{"formula": "LuPu2O6", "sg": "Immm, No. 71", "xc": "r2SCAN+U", "electric field gradient Vzz at Lu [×10²¹ V/m²]": -2.89, "EFG asymmetry parameter η at the Lu site": 0.49, "unsigned quadrupole coupling constant (QCC) of Lu [MHz]": 244, "maximum lutetium nuclear quadrupole resonance (NQR) frequency [MHz]": 50.9}